NbTe2Br2 (space group C2/m) by r2SCAN+D4 => magnetic moment 0.00 μB/formula unit
KIn2PuBr6 (space group R3) by r2SCAN+U => net magnetisation per formula unit 5.0 μ_B
FeCo2Al4 (space group I4/mmm) by PBEsol+SOC => total spin moment 0.12 μB/formula unit
MgMnCoPt (space group F-43m) by r2SCAN (remark: another spin order may be lower) => magnetic moment 5.20 μB/formula unit
BaMgGe (space group P4/nmm) by r2SCAN+rVV10 => magnetic moment 0.00 μB per formula unit
Cr3Fe (space group Cmcm) by r2SCAN (remark: doubtful; another spin order may be lower) => total magnetic moment 1.57 μB per formula unit
goethite (iron(III) oxyhydroxide) (space group Pnma) by PBE => net moment 0.00 μB/formula unit
Fe5Co4Si3 (space group Imm2) by r2SCAN (remark: another spin order may be lower) => total spin moment per formula unit 16.02 μB
CoReO4Br (space group P6_3mc) by r2SCAN (remark: the magnetic order is undecided) => total spin moment per formula unit 3.00 μB
Cu2Ag6Zn3Si2 (space group Cmmm) by r2SCAN => net magnetisation per formula unit 0.00 μ_B
AgIrF7 (space group Pnma) by r2SCAN => magnetic moment 0.00 μB per formula unit
CsFe2As2 (space group I4/mmm) by PW91 (remark: other calculations of this phase find no net moment) => net moment per formula unit 1.76 μB
Fe3Ga2 (space group R-3m) by EV93 => net moment per formula unit 5.99 μB
LiNi2PbF9 (space group C2/c) by r2SCAN (remark: another spin order may be lower) => net magnetic moment 2.87 μB/formula unit
Sr3P2S8 (space group P-3) by r2SCAN+rVV10 => magnetic moment 0.00 μB per formula unit
Eu3ReO6(BO3) (space group P63) by r2SCAN => magnetic moment 19.00 μB/formula unit